{"formula": "Pd3AuAs8", "sg": "R-3", "xc": "r2SCAN meta-GGA", "plasma frequency [eV]": 3.25, "rms Fermi velocity [×10⁵ m/s]": 4.75, "resistivity times mean free path [×10⁻¹⁶ Ω m²]": 24.4, "lowest plasma frequency [eV]": 3.16, "highest plasma frequency [eV]": 3.44, "resistivity times mean free path along best axis [×10⁻¹⁶ Ω m²]": 21.7}
{"formula": "AlB2-type zirconium boride", "sg": "P6/mmm", "expt.": "formation enthalpy -78 kcal/mol (C32, 298 K)", "xc": "PET-OMATPES (a learned potential that was trained on r²SCAN), at its own relaxed structure and not DFT's", "formation energy [eV/atom]": -1.07}
{"formula": "Y2CoAgC", "sg": "P4/mmm", "xc": "r2SCAN meta-GGA", "calculated band gap [eV]": 0.00}
{"formula": "CaCO3 (calcium carbonate)", "sg": "P321", "xc": "r2SCAN meta-GGA", "electron mass (in the ab plane) [m_e]": 2.3, "electron mass (along c) [m_e]": 1.9}
{"formula": "Cu2ZnSnSe2S2", "sg": "Fmm2", "case": "(010) facet, top layer ZnSnS2, then Se, from the bulk band edges", "xc": "r2SCAN meta-GGA", "surface ionization energy [eV]": 5.21}
{"formula": "cubic ZrRu (100)/tetragonal tin monoxide (001)", "xc": "r²SCAN+rVV10 with HSE06 band edges", "remark": "this method failed a lab check: a barrier's change between two metals on one substrate", "electron barrier [eV]": 0.0955, "hole barrier [eV]": 0.147}
{"formula": "UCrP", "sg": "P21/m", "xc": "r2SCAN meta-GGA", "states at the Fermi level per eV per atom of its element (U 6d)": 0.16, "states at the Fermi level per eV per atom of its element (U 5f)": 1.28, "states at the Fermi level per eV per atom of its element (Cr 3d)": 0.43, "states at the Fermi level per eV per atom of its element (P 3p)": 0.075}
{"formula": "Ta4Mo3Fe", "sg": "Pmmm", "xc": "r2SCAN meta-GGA", "volume [Å³/atom]": 16.1}
{"formula": "KBi(C2O4)2·5H2O", "sg": "Fdd2", "xc": "r²SCAN+rVV10", "calculated band gap [eV]": 3.17}
{"formula": "CaP (calcium monophosphide)", "sg": "P-62m", "case": "negative charge carriers (e⁻)", "xc": "r²SCAN+SOC", "remark": "The undoped crystal's own electrons and holes change the coefficient by 10 μV/K or more up to 10¹⁸ per cm³ at 600 K and up to 10¹⁹ at 900 K, and the second set's often at heavier doping and lower temperature too. Those values hang on the gap, and on giving electrons and holes the same relaxation time. r2SCAN usually makes a gap too narrow. HSE06 gives these bands a gap of 0.97 eV", "highest power factor over relaxation time (300 K) [×10¹⁰ W/(m K² s)]": 17, "highest power factor over relaxation time (600 K) [×10¹⁰ W/(m K² s)]": 61, "highest power factor over relaxation time (900 K) [×10¹⁰ W/(m K² s)]": 110}
{"formula": "LuNbO4 (lutetium orthoniobate)", "sg": "P2/c", "case": "Lu-site Pm, at the chemical potential limit most favorable to the defect", "xc": "r²SCAN with HSE06 band edges", "formation energy with Fermi level at valence band top (charge 0) [eV]": 0.22}
{"formula": "K2YGaI6", "sg": "R3", "xc": "r²SCAN+rVV10", "energy above hull [meV/atom]": 66, "cohesive energy [eV/atom]": 3.15, "density [g/cm³]": 3.85, "formation energy with spin-orbit coupling [eV/atom]": -1.342}
{"formula": "Cs2HgSe2", "sg": "C2/m", "xc": "PBEsol+D3", "remark": "doubtful: it includes the strain energy of another functional's geometry", "formation energy [eV/atom]": -0.86}
{"formula": "Ca2NiN2", "sg": "I4/mmm", "case": "at T = 300 K", "xc": "r2SCAN meta-GGA", "frequency below which heat is carried in 100 nm grains (50%) [cm-1]": 129, "frequency below which heat is carried in 100 nm grains (90%) [cm-1]": 248}
{"formula": "amorphous B46Na20Si20Ge14 oxide", "xc": "r²SCAN+rVV10", "remark": "a learned potential made the glass", "density [g/cm³]": 2.507, "Young's modulus [GPa]": 34.311, "mean coordination of the cations": 3.958, "mean bond length [Å]": 1.787, "formation energy [eV/atom]": -2.451}
{"formula": "CaCr2F12", "sg": "P-1", "xc": "r²SCAN+U+rVV10 shifted to the HSE06 gap", "refractive index at long wavelengths": 1.72, "electronic permittivity": 2.97, "refractive index at 589 nm": 1.78, "birefringence at long wavelengths": 0.046, "birefringence at 589 nm": 0.048, "Abbe number": 14}